Computed values

r2SCAN gives weberite-type Sm3TaO7 (Cmcm, no. 63) an elastic tensor component C44 of 108 GPa, an elastic tensor component C55 of 91.4 GPa and an elastic tensor component C66 of 84.1 GPa.
PBEsol predicts that Au4Li3 (Immm) has a D(E) averaged from about 0.2 eV below to about 0.2 eV above EF of 0.245 states/eV per atom, a G_VRH of 33.25 GPa, an E_Hill of 87.84 GPa, a Hill-averaged Poisson ratio of 0.321, an aggregate compressional wave velocity VP of 3.156 km s⁻¹ and a shear sound speed (polycrystalline) of 1.621 km s⁻¹.
r2SCAN gives a neutral N vacancy in Sr4GeN4 (P21/c, no. 14) (N-rich limit) a ΔEf of 1.72 eV.
r2SCAN gives CrCoRuSi (F-43m, no. 216) an Im ε_inter at ħω = 0.5 eV of 30, an Im ε_inter at ħω = 0.75 eV of 15, an Im ε_inter at ħω = 1 eV of 24, an Im ε_inter at ħω = 1.25 eV of 20, an Im ε_inter at ħω = 1.5 eV of 16 and an Im ε_inter at ħω = 2 eV of 17.
r2SCAN predicts that TaRh6Pt5 (Cmmm) has a plasma frequency of 5.03 eV, an rms band velocity at the Fermi level of 3.67 ×10⁵ m/s, a ρλ of 7.91 ×10⁻¹⁶ Ω m², a smallest intraband plasma frequency of 4.39 eV, a largest principal value of ωp of 5.35 eV and a ρ0λ along the best axis of 6.97 ×10⁻¹⁶ Ω m².
r2SCAN predicts that CaAu2O4 (I41/a, no. 88) has a mn* parallel to the (001) plane of 1.9 m_e and an effective electron mass in the c direction of 6.5 m_e.
r2SCAN predicts that the N-W pair (N(S)–W(Mo)) in molybdenite (MoS2) (P63/mmc, no. 194) has a (0/−) level relative to the valence band maximum of 0.13 eV.
r2SCAN+rVV10 gives NaGaThCl6 (P42nm) a heat of formation of -2.04 eV atom⁻¹.
r2SCAN predicts that Ge3Sb4O12 (I-43d, no. 220) (remark: signs depend on the cell's orientation) has a piezoelectric constant e14 of -0.08 C/m2.
PBEsol predicts that AgGaGeSeS3 (P1, no. 1) has a lowest optical phonon frequency at Γ (imaginary shown as negative) of 54.44 cm-1, an average high-frequency dielectric constant of 7.288 and a long-wavelength index of refraction (isotropic average) of 2.700.
LDA gives Pt5IrGe2Si (Amm2, no. 38) a D(E) averaged from about 0.2 eV below to about 0.2 eV above EF of 0.302 states/eV per atom.
r2SCAN+rVV10 predicts that the (201) facet of Hf3Si (P42/n, no. 86) has a surface energy per unit area of 2.45 J m-2.
r2SCAN predicts that SrGa2S4 (Cccm, no. 66) has a mean atomic volume of 23.9 Å3/atom.
r2SCAN predicts that W substituting for Hf (8-fold site) in Hf5Ge3 (P63/mcm) (1 in 20) has a D(E) averaged from about 0.4 eV below to about 0.4 eV above EF of 0.471 states/eV per atom.
r2SCAN with spin–orbit coupling predicts that ScCoAs2 (P4/nmm, no. 129) has a Co orbital moment for magnetization along the c axis of 0.020 μ_B.
r2SCAN predicts that Ti4ZnGa11 (P4mm, no. 99) has a mean atomic volume of 15.3 Å3/atom.
r2SCAN+rVV10 gives the (11-1) surface of Cs3NaPt2(CN)8·3H2O (C2/c) (ending in H over N2H and, on the other side, ending in N over N and C) an avg. surface energy γs of 0.22 J m-2 and an isotropic part of the mean tensile surface stress of 0.0 N/m.
r2SCAN+rVV10 predicts that Ba5Cu2S6 (Pbam, no. 55) has an energy separation between the two highest valence bands of 0.00 eV.
r2SCAN predicts that Tl4AgZn3F12 (Im-3m) has a shortest Zn–F bond length of 1.97 angstrom, a shortest Ag–F bond length of 2.21 angstrom and a shortest Tl–F bond length of 2.96 angstrom.
r2SCAN predicts that Ba6CaMg (I4/mmm, no. 139) has a heat of formation of 0.02 eV atom⁻¹.
r2SCAN gives Rh3Pd2 (R-3m, no. 166) a 400–700 nm absorption cross section per volume of a sphere in water in the small-particle limit of 7.8 μm²/μm³ and a 700–1350 nm absorption cross section per volume of a sphere in water in the small-particle limit of 1.5 μm²/μm³.
r2SCAN gives FePd2Pt8 (C2/m, no. 12) a plasma frequency of 4.03 eV, an rms band velocity at the Fermi level of 3.02 ×10⁵ m/s, a ρλ of 11.1 ×10⁻¹⁶ Ω m², a smallest intraband plasma frequency of 3.81 eV, a largest principal value of ωp of 4.23 eV and a ρ0λ along the best axis of 10.7 ×10⁻¹⁶ Ω m².
r2SCAN gives W3MoFe8 (P3m1) a plasma frequency of 2.84 eV, an rms band velocity at the Fermi level of 2.44 ×10⁵ m/s, a ρλ of 15.8 ×10⁻¹⁶ Ω m², a smallest intraband plasma frequency of 2.82 eV, a largest principal value of ωp of 2.85 eV and a ρ0λ along the best axis of 15.2 ×10⁻¹⁶ Ω m².
r2SCAN predicts that Ni5Pt (Cmmm, no. 65) has a Ni 3d projected DOS at the Fermi level (states/eV per Ni atom) of 1.26 and a Pt 5d projected DOS at the Fermi level (states/eV per Pt atom) of 0.49.
r2SCAN with spin–orbit coupling predicts that TlBa2(OH)7 (C2/c) has a r2SCAN band gap with spin-orbit coupling of 3.08 eV.
r2SCAN+rVV10 predicts that Y6AsTe2Se3 (C2/m) has an Im ε_inter at ħω = 0.5 eV of 67, an Im ε_inter at ħω = 0.75 eV of 48, an Im ε_inter at ħω = 1 eV of 21, an Im ε_inter at ħω = 1.25 eV of 12, an Im ε_inter at ħω = 1.5 eV of 7.2 and an Im ε_inter at ħω = 2 eV of 3.6.
r2SCAN predicts that AcHF4 (Cmcm) has an Ac 6d PDOS per atom integrated over occupied states of 0.8, an occupied Ac 6d band centre relative to the VBM of -1.68 eV, an Ac 5f PDOS per atom integrated over occupied states of 0.4, an occupied Ac 5f band centre relative to the VBM of -1.19 eV, a H 1s PDOS per atom integrated over occupied states of 0.3 and an occupied H 1s band centre relative to the VBM of -5.09 eV.
r2SCAN+rVV10 gives K2ThP2 (P-3m1, no. 164) an energy above the convex hull of 61 meV per atom, a cohesive energy (E_coh) of 3.96 eV atom⁻¹, a ρ of 4.20 g/cc and an E_form (SOC) of -0.898 eV atom⁻¹.
r2SCAN+rVV10 gives a-C0.58H0.42 (ρ = 1.477 g/cm³) (remark: a learned potential made the glass; this method failed its lab check; its conductivities tend to be low) a thermal conductivity at 600 K from Allen-Feldman theory of 0.910 W/m-K.
r2SCAN predicts that La2Ni2Au (Cmmm, no. 65) has a G-modulus of 20.7 GPa, a Young modulus of 57.2 GPa, a Poisson ratio of 0.38, a ρ of 9.17 g/cc, a B of 79.3 GPa and a universal elastic anisotropy index of 0.27.
r2SCAN gives a neutral Ag vacancy in TbAgAs2 (Pnma, no. 62) (Ag-rich limit) a ΔEf of 0.54 eV.
r2SCAN gives SrVO3F (P4/nmm, no. 129) a theoretical band-gap energy of 0.00 eV.